| formula | space group | method | remark | result |
|---|---|---|---|---|
| Nb2Mn | I4/mmm | PBEsol | - | cell volume V 90.92 Å³; number of formula units Z 2 |
| Hf3 Pd1 | Cmcm | r2SCAN | - | cell volume V (Z = 4) 327.4 Å³ |
| Li1 Na1 Nb2 O6 | R3 | PBEsol | - | cell volume V (hexagonal axes) 356.9 Å³; number of formula units Z 3 |
| Cs3 F6 Y1 | Pm-3n | r2SCAN | - | cell volume V (Z = 2) 571.4 Å³ |
| Al2 Ti3 W1 | P4/mmm | BLYP | - | cell volume V 100.6 Å³; number of atoms in the cell 6 |
| Co1 Ni1 Zr1 | Cmcm | PBEsol | - | cell volume V (12 atoms) 164.7 Å³ |
| Ba3 Sr1 | P4/mmm | PBEsol | - | cell volume V 225.8 Å³; number of formula units Z 1 |
| C10H8I2N2Pt | C2/c | r²SCAN+rVV10 | - | cell volume V (92 atoms) 1163 Å³ |
| Ni1 Pt1 Si2 | Pmn21 | SevenNet-0 (machine-learned potential) | - | cell volume V (Z = 2) 110.3 Å³ |
| Al4 As4 Ga4 P3 Sb1 | Pm | r2SCAN | - | cell volume V 361.8 Å³; number of atoms in the cell 16 |
| rock-salt ZrN | Fm-3m | OFR2 | - | cell volume V 95.68 Å³; number of formula units Z 4 |
| Au5 Cr3 | Cmmm | PET-OMat-S (machine-learned potential) | not the ground state | cell volume V 274.6 Å³; number of atoms in the cell 16; volume per atom 17.16 Å³ |
| Al1 Na1 S2 | P-3m1 | WC | - | cell volume V (Z = 1) 72.37 Å³ |
| Al3 As2 P1 | P-3m1 | PET-OMAD-S (machine-learned potential) | - | cell volume V (6 atoms) 103.8 Å³ |
| WSSe | R3m | rev-vdW-DF2 | - | cell volume V (hexagonal axes, 9 atoms) 172.8 Å³ |
| BaMnRhAs2 | I-4m2 | PBEsol | - | cell volume V (Z = 2) 203.7 Å³; volume per atom 20.37 Å³ |
| Cu1 F3 Na1 | Pbam | r2SCAN | - | cell volume V (10 atoms) 120.1 Å³ |
| pyrite-type NiS2 | Pa-3 | revPBE+D3 | D3 may have made this false | cell volume V 169.0 Å³; number of formula units Z 4 |
| Al1 Ga1 S1 Se2 | Cc | PET-MAD-S 1.6 (machine-learned potential) | - | cell volume V (Z = 4) 485.3 Å³ |
| CaF2 | Fm-3m | PBE0 | - | cell volume V (Z = 4) 163.2 Å³ |
| Pd2Al | Pnma | r²SCAN0 | - | cell volume V 169.7 Å³; number of formula units Z 4 |
| Hf1 O6 Si2 | C222 | PBEsol | - | cell volume V 305.1 Å³; number of atoms in the cell 18 |
| Al3 Co1 Hf3 Pt2 | P-62m | PBEsol | - | cell volume V (9 atoms) 148.0 Å³; volume per atom 16.44 Å³ |
| GaSeI | P3m1 | r²SCAN+rVV10 | - | cell volume V 89.88 Å³; number of formula units Z 1 |
| AlInSSe2 | Cc | BEEF-vdW | - | cell volume V 563.9 Å³; number of formula units Z 4 |
| F4 O3 S2 | R3 | r²SCAN+D4 | - | cell volume V (hexagonal axes) 408.2 Å³; number of formula units Z 3; volume per atom 15.12 Å³ |
| C6H4ClNO2 | P-1 | r²SCAN+D3(BJ) | - | cell volume V 302.1 Å³; number of formula units Z 2 |
| Ac1 Lu1 O6 Ra1 Ti1 | F-43m | PBE0 | - | cell volume V (40 atoms) 566.4 Å³; volume per atom 14.16 Å³ |
| Ag6 Al1 Mg5 | Immm | r2SCAN | - | cell volume V (Z = 2) 422.9 Å³; volume per atom 17.62 Å³ |
| Al2 Cu1 Ti3 | P2/m | r2SCAN | - | cell volume V (6 atoms) 92.18 Å³ |
| B4 ZnO | - | PBEsol+D3 | - | cell volume V (4 atoms) 46.64 Å³; volume per atom 11.66 Å³ |
| HfZrN2 | P2/m | PBE | - | cell volume V 47.57 Å³; number of atoms in the cell 4 |